DFT results

ensemble Monte Carlo (on r2SCAN's valleys corrected by HSE06) predicts that beryllium zinc tin arsenide (BeZnSn2As4) (I-4) has an electron vd (100 kV/cm) of 0.67 10⁷ cm/s.

ensemble Monte Carlo (on r2SCAN's valleys corrected by HSE06) gives AsPRu (P2/m) an electron vd (100 kV/cm) of 1.01 10⁷ cm/s.